{"compound": "gadolinium copper oxide GdCuO2", "space_group": "P6_3/mmc", "system": "-3% (0001) biaxial strain", "method": "PBEsol", "lowest Γ-point phonon frequency excluding acoustic modes (imaginary reported as negative) [1/cm]": 28.60}
{"compound": "NaCeSeS", "space_group": "R3m", "method": "r²SCAN+rVV10", "formation energy [eV atom⁻¹]": -2.01}
{"compound": "K3CaHP2O8", "space_group": "C2/m", "method": "GW (G0W0@r²SCAN)", "calculated band gap Eg [eV]": 8.48}
{"compound": "CaLaNi6Pd2B2", "space_group": "P6/mmm", "method": "r2SCAN", "palladium 4d occupation number per atom": 9.5, "occupied Pd 4d band center relative to the Fermi level [eV]": -2.81, "boron 2p occupation number per atom": 2.7, "occupied B 2p band center relative to the Fermi level [eV]": -4.36}
{"compound": "vanadium manganese arsenide VMn2As", "space_group": "Fm-3m", "method": "r2SCAN", "magnetic polarization J [T]": 0.87, "spin polarisation at the Fermi level [%]": -71}
{"compound": "Ti-Ta-Re compound Ti2TaRe3", "space_group": "P4/mmm", "method": "r2SCAN", "mean atomic volume [Å³/atom]": 15.4}
{"compound": "Bi4Ge3O12", "space_group": "I-43d", "method": "r2SCAN", "max. phonon frequency [1/cm]": 816, "average phonon wavenumber [1/cm]": 335, "Debye temperature from the mean phonon frequency [K]": 643, "largest gap in the vibrational density of states (VDOS) [1/cm]": 240, "vibrational zero-point energy [meV per atom]": 62.3, "gravimetric heat capacity at constant volume (298 K) [J g⁻¹ K⁻¹]": 0.296}
{"compound": "cubic yttrium oxide fluoride", "space_group": "F-43m", "method": "r2SCAN", "average on-site harmonic force constant for yttrium [N/m]": 224, "average on-site harmonic force constant for oxygen [N/m]": 155, "average on-site harmonic force constant for fluorine [N/m]": 133}
{"compound": "LaAs2 (lanthanum diarsenide)", "space_group": "I4_1/amd", "method": "r2SCAN", "N_5d(EF) of La in states/(eV·La atom)": 0.24, "N_4f(EF) of La in states/(eV·La atom)": 0.081, "N_4s(EF) of As in states/(eV·As atom)": 0.024, "N_4p(EF) of As in states/(eV·As atom)": 0.24}
{"compound": "Hf-Co-Zn compound HfCoZn2", "space_group": "Pmmn", "method": "r2SCAN", "single-crystal elastic constant C44 [GPa]": 21.7, "single-crystal elastic constant C55 [GPa]": 59.9, "single-crystal elastic constant C66 [GPa]": 70.1}
{"compound": "Ti5Sb3S", "space_group": "P6_3/mcm", "method": "r2SCAN", "mean Bader atomic volume of titanium [Å3]": 11.6, "mean Bader atomic volume of antimony [Å3]": 28.1, "mean Bader atomic volume of sulfur [Å3]": 18.3}
{"compound": "PSeS3", "space_group": "P2_1/c", "method": "r²SCAN+rVV10", "energy of exfoliation [meV/Å^2]": 13.2, "per-atom exfoliation energy [meV per atom]": 60, "ionisation energy of the monolayer [eV]": 6.25, "1L electron affinity [eV]": 4.12}
{"compound": "VNi14Si", "space_group": "P4/mmm", "method": "r²SCAN + SOC", "magnetocrystalline anisotropy constant [MJ/m³]": 0.12, "magnetocrystalline anisotropy energy [meV per magnetic atom]": 0.0096, "magnetic anisotropy field HK [T]": 0.72, "magnetic hardness parameter": 0.93, "BH_max limit [kJ/m³]": 34, "total spin magnetisation (μ₀M_spin) [T]": 0.41}
{"compound": "magnesium platinum oxide Mg2Pt3O8", "space_group": "C2/m", "method": "r2SCAN", "formation energy [eV atom⁻¹]": -1.34}
{"compound": "CuInTe2", "space_group": "I-42d", "method": "r²SCAN+rVV10", "mean linear expansion coefficient α at 100 K [×10⁻⁶ K⁻¹]": 5.7, "mean linear expansion coefficient α at 200 K [×10⁻⁶ K⁻¹]": 8.2, "mean linear expansion coefficient α at 300 K [×10⁻⁶ K⁻¹]": 8.8, "mean linear expansion coefficient α at 400 K [×10⁻⁶ K⁻¹]": 9.0, "mean linear expansion coefficient α at 500 K [×10⁻⁶ K⁻¹]": 9.1, "mean linear expansion coefficient α at 700 K [×10⁻⁶ K⁻¹]": 9.2, "observed": "linear thermal expansion coefficient = 7.1 10⁻⁶/K (chalcopyrite, 300 K)"}
{"compound": "CsSbH2Cl8", "space_group": "P-1", "system": "Cs vacancy", "method": "r²SCAN+rVV10 with HSE06 band edges", "remark": "further charges may be stable", "acceptor ionization energy (1-/0) [eV]": 1.61, "(1-/0) charge transition level below the CBM [eV]": 1.78}